DFT results

1. KSiNH4F14 [P1]: r²SCAN conventional cell volume 271.3 Å³, number of formula units Z 1
2. Cu3TaS2Te2 [Cmm2]: PET-OMat-S (machine-learned potential) unit cell volume 382.4 Å³, number of atoms in the cell 16, volume per atom 23.90 Å³
3. alpha-SnS [Pnma]: optB86b-vdW unit cell volume 195.1 Å³, number of atoms in the cell 8
4. FeBe3 [Pm-3m]: r²SCAN unit cell volume (Z = 1) 34.12 Å³
5. PbCaO2 [Pmma]: MACE-MPA-0 (machine-learned potential) cell volume 137.0 Å³, number of atoms in the cell 8
6. Hf2TiC2 [C2/m]: r²SCAN unit cell volume (20 atoms) 280.4 Å³
7. Ba2Ag3Al5 [Ibam]: r²SCAN cell volume V (Z = 4) 946.0 Å³, volume per atom 23.65 Å³
8. Mg2HgC3N6 [C2/m]: r²SCAN conventional cell volume (24 atoms) 284.5 Å³, volume per atom 11.85 Å³
9. CuGa2O4 [P-1]: r²SCAN unit cell volume 74.55 Å³, number of atoms in the cell 7, volume per atom 10.65 Å³
10. NaLi3H4 [Pm-3m]: PBEsol unit cell volume 76.67 Å³, number of formula units Z 1
11. Mg2Zn3S2O3 [P1]: HSE06 cell volume V 149.0 Å³, number of formula units Z 1, volume per atom 14.90 Å³
12. WC-type RuB: r²SCAN unit cell volume (Z = 1) 20.10 Å³
13. NiBi4 [P4/nbm]: SevenNet-0 (machine-learned potential) cell volume V (Z = 2) 287.3 Å³
14. MgZn2S3 [Fdd2]: r2SCAN+rVV10 cell volume V (Z = 16) 1955 Å³
15. BaSe [Cmcm]: r2SCAN+rVV10 cell volume V 267.2 Å³, number of atoms in the cell 8
16. TaSi [I4_1md]: PBE cell volume 137.0 Å³, number of atoms in the cell 8
17. 2H-BaNiO3: r2SCAN+rVV10 unit cell volume (Z = 2) 130.0 Å³
18. orthorhombic BaTiO3: PBE volume of the conventional unit cell 137.1 Å³, number of atoms in the cell 10
19. C10H17NO3 [P2_1]: r2SCAN+rVV10 cell volume V 489.8 Å³, number of atoms in the cell 62, volume per atom 7.900 Å³
20. Hf3P2S3 [C2/m]: r2SCAN+rVV10 volume of the unit cell 641.0 Å³, number of formula units Z 4, volume per atom 20.03 Å³
21. Nb2V2C3N [R-3m]: r2SCAN+SOC unit-cell volume (hexagonal axes, 24 atoms) 240.1 Å³
22. Zr3Pd3Bi4 [I-43d]: r²SCAN unit cell volume 890.4 Å³, number of atoms in the cell 40
23. CrIr4Rh2Pd [P-4m2]: PET-OMat-S (machine-learned potential) cell volume V (Z = 1) 112.7 Å³, volume per atom 14.09 Å³
24. ZnTi2GeS6 [Pnma]: r2SCAN+rVV10 volume of the conventional unit cell 1581 Å³, number of formula units Z 8